{"formula": "HfVRh4Zn2", "sg": "P4/mmm", "xc": "r2SCAN", "absorptive part of the interband relative permittivity at 3 eV": 23, "absorptive part of the interband relative permittivity at 5 eV": 9.8}
{"formula": "TaNbC", "sg": "C2/m", "xc": "r2SCAN", "absorptive part of the interband relative permittivity at 0.5 eV": 52, "absorptive part of the interband relative permittivity at 0.75 eV": 46, "absorptive part of the interband relative permittivity at 1 eV": 36, "absorptive part of the interband relative permittivity at 1.25 eV": 28, "absorptive part of the interband relative permittivity at 1.5 eV": 24, "absorptive part of the interband relative permittivity at 2 eV": 21}
{"formula": "YMg4Cu", "sg": "Pmma", "xc": "r2SCAN", "absorptive part of the interband relative permittivity at 3 eV": 7.5, "absorptive part of the interband relative permittivity at 5 eV": 3.6}
{"formula": "WMnRhIr", "sg": "Pmmm", "xc": "r2SCAN", "absorptive part of the interband relative permittivity at 3 eV": 29, "absorptive part of the interband relative permittivity at 5 eV": 10}
{"formula": "MgNi4Al3", "sg": "P4/mmm", "xc": "r2SCAN", "absorptive part of the interband relative permittivity at 3 eV": 9.8, "absorptive part of the interband relative permittivity at 5 eV": 8.0}
{"formula": "Ti3NbZn2", "sg": "P4/mmm", "xc": "r2SCAN", "absorptive part of the interband relative permittivity at 0.5 eV": 73, "absorptive part of the interband relative permittivity at 0.75 eV": 65, "absorptive part of the interband relative permittivity at 1 eV": 42, "absorptive part of the interband relative permittivity at 1.25 eV": 35, "absorptive part of the interband relative permittivity at 1.5 eV": 25, "absorptive part of the interband relative permittivity at 2 eV": 23}
{"formula": "Ni2In-type MnCoSi", "xc": "r2SCAN", "absorptive part of the interband relative permittivity at 3 eV": 11, "absorptive part of the interband relative permittivity at 5 eV": 9.2}
{"formula": "Y6ScS8", "sg": "Fm-3m", "xc": "r2SCAN", "absorptive part of the interband relative permittivity at 3 eV": 0.75, "absorptive part of the interband relative permittivity at 5 eV": 3.4}
{"formula": "Pd5Al2", "sg": "Ibam", "xc": "r2SCAN", "absorptive part of the interband relative permittivity at 0.5 eV": 94, "absorptive part of the interband relative permittivity at 0.75 eV": 46, "absorptive part of the interband relative permittivity at 1 eV": 30, "absorptive part of the interband relative permittivity at 1.25 eV": 23, "absorptive part of the interband relative permittivity at 1.5 eV": 20, "absorptive part of the interband relative permittivity at 2 eV": 15}
{"formula": "Ba3Pt7Al2", "sg": "R-3m", "xc": "r2SCAN", "absorptive part of the interband relative permittivity at 3 eV": 9.6, "absorptive part of the interband relative permittivity at 5 eV": 6.5}
{"formula": "YScCu2", "sg": "Amm2", "xc": "r2SCAN", "absorptive part of the interband relative permittivity at 3 eV": 8.4, "absorptive part of the interband relative permittivity at 5 eV": 5.2}
{"formula": "Hf2CoNi", "sg": "Fm-3m", "xc": "r2SCAN", "absorptive part of the interband relative permittivity at 3 eV": 12, "absorptive part of the interband relative permittivity at 5 eV": 11}
{"formula": "MgHf2Pd9", "sg": "P4/mmm", "xc": "r2SCAN", "absorptive part of the interband relative permittivity at 3 eV": 17, "absorptive part of the interband relative permittivity at 5 eV": 7.4}
{"formula": "Zr5Sb3O", "sg": "P63/mcm", "xc": "r2SCAN", "absorptive part of the interband relative permittivity at 0.5 eV": 64, "absorptive part of the interband relative permittivity at 0.75 eV": 44, "absorptive part of the interband relative permittivity at 1 eV": 40, "absorptive part of the interband relative permittivity at 1.25 eV": 34, "absorptive part of the interband relative permittivity at 1.5 eV": 32, "absorptive part of the interband relative permittivity at 2 eV": 18}
{"formula": "Sr4SbAs2", "sg": "I-42d", "xc": "r2SCAN+rVV10", "absorptive part of the interband relative permittivity at 3 eV": 10, "absorptive part of the interband relative permittivity at 5 eV": 9.0}
{"formula": "ErCo4B", "sg": "P6/mmm", "xc": "r2SCAN", "absorptive part of the interband relative permittivity at 0.5 eV": 72, "absorptive part of the interband relative permittivity at 0.75 eV": 57, "absorptive part of the interband relative permittivity at 1 eV": 50, "absorptive part of the interband relative permittivity at 1.25 eV": 37, "absorptive part of the interband relative permittivity at 1.5 eV": 31, "absorptive part of the interband relative permittivity at 2 eV": 22}